| formula | space group | functional | result |
|---|---|---|---|
| CsY2TlSe4 | #187 | HSE06 | volume of the unit cell 246.0 Å³; number of formula units Z 1 |
| SnGeTe4 | #164 | rVV10 | volume of the unit cell 187.0 Å³; number of formula units Z 1 |
| GaCrGeS5 | P-1 | r2SCAN+rVV10 | volume of the unit cell (Z = 4) 662.4 Å³; volume per atom 20.70 Å³ |
| Ru5PtAl6 | #12 | r²SCAN | volume of the unit cell 320.2 Å³; number of formula units Z 2; volume per atom 13.34 Å³ |
| CsRuO4(O2)Cl | #1 | r²SCAN | volume of the unit cell 730.4 Å³; number of formula units Z 4 |
| LaIrNiAs2 | #129 | GGA-PBE | volume of the unit cell 184.4 Å³; number of formula units Z 2 |
| ordered Mg0.5Zn0.5S | #33 | B3LYP | volume of the unit cell (16 atoms) 351.7 Å³ |
| BiCu23GaAs6PS32 | #8 | r2SCANh | volume of the unit cell 2351 Å³; number of formula units Z 2 |